| Crystal | Space group | Theory | Isochoric heat capacity (50 K) [J/(mol K)] | Isochoric heat capacity (100 K) [J/(mol K)] | Isochoric heat capacity (200 K) [J/(mol K)] | Isochoric heat capacity (298 K) [J/(mol K)] | Isochoric heat capacity (600 K) [J/(mol K)] | Isochoric heat capacity (1000 K) [J/(mol K)] |
|---|---|---|---|---|---|---|---|---|
| Cs2VF6 | Immm, #71 | r2SCAN+U | 78.3 | 123.3 | 172.8 | 194.4 | 216.0 | 221.4 |